DFT results

r2SCAN gives the (110) surface of Ga$_8$Tb$_3$ (Immm) a surface energy γ of 0.92 J m-2.

r2SCAN gives the (10$\bar{1}$1) surface of scandium monoselenide (ScSe) (P6$_3$/mmc) a surface energy γ of 1.00 J m-2.

MS1 predicts that the (100) surface of PtRh$_2$V (Ama2) (d$_{slab}$ = 8.6 Å) (remark: doubtful: it includes the strain energy of another functional's geometry) has a surface energy γ of 2.41 J m-2.

r2SCAN predicts that the (110) surface of Zn$_3$NbTi$_2$ (P4/mmm) (d$_{slab}$ = 7.9 Å) has a surface energy γ of 1.95 J m-2.

PET-MAD-S 1.6 (machine-learned potential) gives the (110) surface of NbTiC$_2$ (P4/mmm) (d$_{slab}$ = 4.4 Å) a surface energy γ of 1.95 J m-2.

PET-OMat-S (machine-learned potential) gives the (10$\bar{1}$1) surface of Sn$_4$Ti$_6$Hf (R$\bar{3}$m) (d$_{slab}$ = 9.5 Å) a surface energy γ of 1.49 J m-2.

r²SCAN+U gives the (001) surface of NiLiAsO$_4$ (P2/c) a surface energy γ of 0.63 J m-2.

r2SCAN predicts that the (10-10) surface of Sr6Pd2Au (P-31m) (ending in half a plane of Sr2Au over Sr2Pd) has a surface energy γ of 0.60 J m-2.

r2SCAN predicts that the (01-18) surface of Hf2Nb2Mn6GaAl (R3m) has a surface energy γ of 2.18 J m-2.

SevenNet-0 (machine-learned potential) predicts that the (11$\bar{2}$0) surface of ZnNiPdBa (R3m) (d$_{slab}$ = 6.5 Å) has a surface energy γ of 0.74 J m-2.

r2SCAN predicts that the (11$\bar{2}$1) surface of Mo$_3$BaN$_6$ (P$\bar{6}$2m) has a surface energy γ of 0.35 J m-2.

r2SCAN gives the (110) surface of NbMo (Fd-3m) a surface energy γ of 2.68 J m-2.

r2SCAN gives the (100) surface of CoMn$_3$ (Cmcm) a surface energy γ of 1.98 J m-2.

r2SCAN gives the (001) surface of Co$_3$Fe$_3$Ge$_2$ (Pmmm) a surface energy γ of 1.74 J m-2.

HSE06 predicts that the (110) surface of La$_5$As$_4$Bi (I4/mmm) (d$_{slab}$ = 9.3 Å) (remark: doubtful: it includes the strain energy of another functional's geometry) has a surface energy γ of 0.55 J m-2.

r2SCAN predicts that the (11-22) surface of Sc3HfOs8 (P3m1) has a surface energy γ of 2.73 J m-2.

r2SCAN gives the (0001) surface of Ca$_2$NI (P6$_3$/mmc) (remark: may be polar) a surface energy γ of 1.14 J m-2.

r2SCAN predicts that the (0001) surface of GeVO2 (R-3m) has a surface energy γ of 0.42 J m-2.

r2SCAN gives the (001) surface of InP3N6 (I-42d) (remark: may be polar) a surface energy γ of 1.99 J m-2.

r2SCAN predicts that the (015) surface of Fe$_4$Mn (Fmmm) has a surface energy γ of 2.06 J m-2.

r2SCAN predicts that the (11$\bar{2}$0) surface of Mo$_3$Nb$_2$Ta (P$\bar{3}$m1) has a surface energy γ of 2.80 J m-2.

r²SCAN+rVV10 gives the (21$\bar{3}$4) surface of YCaPS (R3m) a surface energy γ of 1.15 J m-2.

r2SCAN gives the (001) surface of Nb$_2$TaNaO$_5$F$_6$ (C2/c) (remark: may be polar) a surface energy γ of 0.66 J m-2.

r2SCAN gives the (101) surface of Ga$_4$Sr (I4/mmm) (outermost layer half a layer of Sr, subsurface Ga) a surface energy γ of 0.81 J m-2.

r2SCAN gives the (107) surface of Ag3Cd3In (I4mm) a surface energy γ of 0.69 J m-2.

r2SCAN gives the (001) surface of Bi$_2$TeO$_6$ (P2$_1$2$_1$2$_1$) a surface energy γ of 0.63 J m-2.

r²SCAN+rVV10 predicts that the (01-1) surface of Er6CoBr10 (P-1) has a surface energy γ of 0.30 J m-2.

r²SCAN+rVV10 gives the (10$\bar{1}$) surface of AlInLi$_2$Te$_4$ (C2) a surface energy γ of 0.47 J m-2.

r2SCAN predicts that the (010) surface of Ca2OBr2 (Ibam) has a surface energy γ of 0.34 J m-2.

r²SCAN+rVV10 predicts that the (11$\bar{2}$3) surface of VMnTe$_3$ (R$\bar{3}$) has a surface energy γ of 0.47 J m-2.

r2SCAN predicts that the (10$\bar{1}$1) surface of TiP-type HfAs has a surface energy γ of 1.36 J m-2.

r2SCAN gives the (110) surface of Hf3TiV8 (Cm) a surface energy γ of 2.04 J m-2.